First-principles data

Calculations on MgNb4Ru5 (space group P4/mmm) with DFT (r2SCAN) yield a reflectance at 450 nm of 61 %, a reflectance at 550 nm of 59 %, a reflectance at 633 nm of 54 % and a reflectance at 650 nm of 53 %.

Calculations on beta-MgPd₃ (space group Pm3̄m) with DFT (r2SCAN) yield a reflectance at 450 nm of 60 %, a reflectance at 550 nm of 59 %, a reflectance at 633 nm of 57 % and a reflectance at 650 nm of 58 %.

Calculations on VFeRu (space group P3̄m1) with DFT (r2SCAN) yield a reflectance at 450 nm of 59 %, a reflectance at 550 nm of 59 %, a reflectance at 633 nm of 57 % and a reflectance at 650 nm of 57 %.

With r2SCAN+U, we obtain for FeRu₂O₆ (space group P4₂/mnm) a reflectance at 450 nm of 34 %, a reflectance at 550 nm of 37 %, a reflectance at 633 nm of 36 % and a reflectance at 650 nm of 36 %.

With r2SCAN+rVV10, we obtain for Ag3SiSe4 (space group I-42m) a reflectance at 450 nm of 23 %, a reflectance at 550 nm of 16 %, a reflectance at 633 nm of 12 % and a reflectance at 650 nm of 11 %.

Calculations on Sc₆Ag₅ (space group Immm) with DFT (r2SCAN) yield a reflectance at 450 nm of 41 %, a reflectance at 550 nm of 37 %, a reflectance at 633 nm of 48 % and a reflectance at 650 nm of 50 %.

Calculations on Sr₂Mg₂Ga (space group C2/c) with DFT (r2SCAN) yield a reflectance at 450 nm of 60 %, a reflectance at 550 nm of 63 %, a reflectance at 633 nm of 63 % and a reflectance at 650 nm of 64 %.

With DFT (r2SCAN), we obtain for Nb₂PdPt (space group Cmmm) a reflectance at 450 nm of 51 %, a reflectance at 550 nm of 64 %, a reflectance at 633 nm of 66 % and a reflectance at 650 nm of 66 %.

With DFT (r2SCAN), we obtain for Cu15Al4Ge (space group P4/mmm) a reflectance at 450 nm of 48 %, a reflectance at 550 nm of 52 %, a reflectance at 633 nm of 82 % and a reflectance at 650 nm of 83 %.

With DFT (r2SCAN), we obtain for TiMn₃Ga₂C₂ (space group P3m1) a reflectance at 450 nm of 50 %, a reflectance at 550 nm of 54 %, a reflectance at 633 nm of 53 % and a reflectance at 650 nm of 53 %.

With DFT (r2SCAN), we obtain for HgZnO2 (space group I-42d) a reflectance at 450 nm of 16 %, a reflectance at 550 nm of 16 %, a reflectance at 633 nm of 17 % and a reflectance at 650 nm of 17 %.

Calculations on Ca₃Ni₇Al₂ (space group R3̄m) with DFT (r2SCAN) yield a reflectance at 450 nm of 48 %, a reflectance at 550 nm of 58 %, a reflectance at 633 nm of 64 % and a reflectance at 650 nm of 65 %.

Calculations on YCu₂ (space group P6/mmm) with DFT (r2SCAN) yield a reflectance at 450 nm of 41 %, a reflectance at 550 nm of 73 %, a reflectance at 633 nm of 79 % and a reflectance at 650 nm of 79 %.

Calculations on Y₄AsP₂S (space group P2/m) with DFT (r2SCAN) yield a reflectance at 450 nm of 32 %, a reflectance at 550 nm of 29 %, a reflectance at 633 nm of 27 % and a reflectance at 650 nm of 27 %.

Calculations on Pd₁₄AlSn (space group P4/mmm) with DFT (r2SCAN) yield a reflectance at 450 nm of 59 %, a reflectance at 550 nm of 63 %, a reflectance at 633 nm of 68 % and a reflectance at 650 nm of 68 %.

With DFT (r2SCAN), we obtain for MoIrPt (space group Imm2) a reflectance at 450 nm of 67 %, a reflectance at 550 nm of 66 %, a reflectance at 633 nm of 66 % and a reflectance at 650 nm of 66 %.